Computed values

Calculations on C10H15NO2 [#2] with r²SCAN+rVV10 yield a n(C 2p) per atom summed over filled states of 2.9, an occupied C 2p band centre relative to the VBM of -5.13 eV, a n(H 1s) per atom summed over filled states of 0.7, an occupied H 1s band centre relative to the VBM of -5.27 eV, a n(O 2p) per atom summed over filled states of 4.3 and an occupied O 2p band centre relative to the VBM of -4.19 eV.
Calculations on Ag4Sb3Se8 [#166] with r²SCAN+rVV10 yield a n(Ag 4d) per atom summed over filled states of 9.8, an occupied Ag 4d band centre relative to EF of -4.07 eV, a n(Sb 5s) per atom summed over filled states of 1.8, an occupied Sb 5s band centre relative to EF of -8.84 eV, a n(Sb 5p) per atom summed over filled states of 2.5 and a n(Se 4p) per atom summed over filled states of 4.6.
Calculations on barysilite Pb8MnSi6O21 with r²SCAN+U yield a n(Si 3p) per atom summed over filled states of 0.9, an occupied Si 3p band centre relative to the VBM of -5.07 eV, a n(O 2p) per atom summed over filled states of 5.1 and an occupied O 2p band centre relative to the VBM of -3.42 eV.
With r2SCAN, we obtain for Ca3MnTa3N8 [#166] a n(Mn 3d) per atom summed over filled states of 5.1, an occupied Mn 3d band centre relative to EF of -4.35 eV, a n(Ta 5d) per atom summed over filled states of 2.7, an occupied Ta 5d band centre relative to EF of -5.10 eV, a n(N 2p) per atom summed over filled states of 4.3 and an occupied N 2p band centre relative to EF of -4.25 eV.
Calculations on Y5Rh4Ga [P4/mmm] with r2SCAN yield a n(Y 4d) per atom summed over filled states of 2.0, an occupied Y 4d band centre relative to EF of -2.44 eV, a n(Rh 4d) per atom summed over filled states of 8.4, an occupied Rh 4d band centre relative to EF of -2.47 eV, a n(Ga 4s) per atom summed over filled states of 1.2 and an occupied Ga 4s band centre relative to EF of -6.39 eV.
With r2SCAN, we obtain for NiRu5Al6 [#71] a n(Ni 3d) per atom summed over filled states of 8.9, an occupied Ni 3d band centre relative to EF of -1.87 eV, a n(Ru 4d) per atom summed over filled states of 7.7, an occupied Ru 4d band centre relative to EF of -2.11 eV, a n(Al 3p) per atom summed over filled states of 2.0 and an occupied Al 3p band centre relative to EF of -3.76 eV.
With r2SCAN, we obtain for La4Rh2Au5 [P2/m] a n(La 5d) per atom summed over filled states of 2.1, an occupied La 5d band centre relative to EF of -2.78 eV, a n(La 4f) per atom summed over filled states of 0.2, an occupied La 4f band centre relative to EF of -2.38 eV, a n(Rh 4d) per atom summed over filled states of 8.4 and an occupied Rh 4d band centre relative to EF of -2.26 eV.
With r²SCAN+rVV10, we obtain for C14H8Cl2N2O [#2] a n(N 2p) per atom summed over filled states of 3.5, an occupied N 2p band centre relative to the VBM of -3.51 eV, a n(Cl 3p) per atom summed over filled states of 5.0 and an occupied Cl 3p band centre relative to the VBM of -3.11 eV.
With r2SCAN, we obtain for WMo5 [#12] a n(W 5d) per atom summed over filled states of 4.8, an occupied W 5d band centre relative to EF of -3.06 eV, a n(Mo 4d) per atom summed over filled states of 5.2 and an occupied Mo 4d band centre relative to EF of -3.02 eV.
Calculations on Yb3BiRu4O14 [#166] with r2SCAN yield a n(Bi 6p) per atom summed over filled states of 1.2, an occupied Bi 6p band centre relative to EF of -5.22 eV, a n(Ru 4d) per atom summed over filled states of 5.8, an occupied Ru 4d band centre relative to EF of -3.83 eV, a n(O 2p) per atom summed over filled states of 4.9 and an occupied O 2p band centre relative to EF of -4.42 eV.
With r2SCAN, we obtain for AgSnF6 [#2] a n(Ag 4d) per atom summed over filled states of 9.3, an occupied Ag 4d band centre relative to the VBM of -2.11 eV, a n(Sn 5s) per atom summed over filled states of 0.5, an occupied Sn 5s band centre relative to the VBM of -6.87 eV, a n(Sn 5p) per atom summed over filled states of 0.6 and an occupied Sn 5p band centre relative to the VBM of -4.33 eV.
Calculations on Yb2Pd2Cd [#127] with r2SCAN yield a n(Yb 5d) per atom summed over filled states of 1.9, an occupied Yb 5d band centre relative to EF of -2.56 eV, a n(Yb 4f) per atom summed over filled states of 13.7, an occupied Yb 4f band centre relative to EF of -0.25 eV, a n(Pd 4d) per atom summed over filled states of 9.4 and an occupied Pd 4d band centre relative to EF of -3.13 eV.
Calculations on La2MgIr4As3 [P-4m2] with r2SCAN yield a n(As 4s) per atom summed over filled states of 1.5, an occupied As 4s band centre relative to EF of -12.36 eV, a n(As 4p) per atom summed over filled states of 3.5 and an occupied As 4p band centre relative to EF of -4.91 eV.
Calculations on SbSe2 [#8] with r²SCAN+rVV10 yield a n(Sb 5s) per atom summed over filled states of 1.9, an occupied Sb 5s band centre relative to the VBM of -8.58 eV, a n(Sb 5p) per atom summed over filled states of 2.5, a n(Se 4p) per atom summed over filled states of 4.3 and an occupied Se 4p band centre relative to the VBM of -2.90 eV.
Calculations on ZrPdAuAl [P63mc] with r2SCAN yield a n(Al 3p) per atom summed over filled states of 2.5 and an occupied Al 3p band centre relative to EF of -3.34 eV.
Calculations on La2Cu5Ga3 [#72] with r2SCAN yield a n(Ga 4s) per atom summed over filled states of 1.3, an occupied Ga 4s band centre relative to EF of -6.42 eV, a n(Ga 4p) per atom summed over filled states of 2.5 and an occupied Ga 4p band centre relative to EF of -2.41 eV.